With r2SCAN, Reuss's bound at 300 K, we obtain for ScV6Ge6 [P6/mmm] a bulk modulus (Reuss bound) at 300 K calculated with r²SCAN of 145.8 GPa.
With r2SCAN, Reuss's bound at 300 K, we obtain for ordered Hf0.125Zr0.875 [#187] a bulk modulus (Reuss bound) at 300 K calculated with r²SCAN of 95.1 GPa.